Simulation summary

Li2W2O7 (space group P-1), V_O, 2i, frac. coords. 0.08 0.71 0.87, growth conditions minimizing the defect's E_form
functional: r2SCAN with HSE06 band edges
E_form at the VBM (q = +2): -4.19 eV
E_form at the VBM (q = +1): -0.90 eV
E_form at the VBM (q = 0): 3.44 eV

Rb3Li2VF9 (space group C2/m)
functional: r2SCAN+U
principal EFG component Vzz at the Li site: 0.25 ×10²¹ V/m²
asymmetry parameter of the electric field gradient at Li: 0.01
magnitude of e²qQ/h at the Li site: 0.243 MHz
highest-frequency Li NQR line: 0.122 MHz
principal EFG component Vzz at the V site: 11.2 ×10²¹ V/m²
asymmetry parameter of the electric field gradient at V: 0.10

CsLaTiO4 (space group P21/m)
functional: r2SCAN shifted to the HSE06 gap
long-wavelength refractive index: 1.80
optical dielectric constant: 3.24
real part of the complex refractive index at 589 nm: 1.83
double refraction at long wavelengths: 0.101
birefringence value (Δn) at λ = 589 nm: 0.109
constringence: 37

amorphous Si0.4N0.4O0.2, V_N, mean value for the sites sampled
functional: DFT (r2SCAN)
remark: the same calculation in HSE06 failed its lab check in oxides; a learned potential made the glass
charge-state transition level (+1/0) referenced to the VBM: 1.96 eV
acceptor ionization energy (0/-1): 2.46 eV
charge-state transition level (+1/-1) referenced to the VBM: 2.21 eV

Sr3Mg2Au3Sn (space group Amm2)
functional: DFT (r2SCAN)
average volume per atom: 26 Å³ per atom

ScHfS3 (space group P-6c2)
functional: DFT (r2SCAN)
density of states at the Fermi level with spin-orbit coupling: 0.21 per eV per atom
cohesive energy Ec including the spin-orbit interaction: 5.68 eV/atom

Na3Fe2Se4 (space group Pnma)
functional: DFT (r2SCAN)
E_above_hull: 0.0 meV/atom
atomization energy per atom: 3.45 eV/atom
crystallographic density Dx: 3.89 g/cm3

C14H12N4O2S (space group P-1)
functional: r2SCAN+rVV10
theoretical band gap Eg: 2.7 eV

YCuS2 (101)/TmOI (001) heterostructure
functional: r2SCAN+rVV10 with HSE06 band edges
remark: 4f levels left out
valence band discontinuity ΔEv (positive if higher in YCuS2): 0.76 eV
conduction band discontinuity ΔEc (positive if higher in YCuS2): -0.61 eV

Hf2ZrNiPd3As4 (space group Pm)
functional: DFT (r2SCAN)
5d-projected local density of states at the Fermi level per eV per hafnium atom: 0.13
4d-projected local density of states at the Fermi level per eV per zirconium atom: 0.14
3d-projected local density of states at the Fermi level per eV per nickel atom: 0.11
4d-projected local density of states at the Fermi level per eV per palladium atom: 0.058
4s-projected local density of states at the Fermi level per eV per arsenic atom: 0.003
4p-projected local density of states at the Fermi level per eV per arsenic atom: 0.059

Ru2Si on Si(110), with segregated Ga
functional: DFT (r2SCAN)
interfacial energy: -0.21 J/m2

Ba3MoO6 (space group C2/m)
functional: HISS+SOC
theoretical band gap Eg: 4.0 eV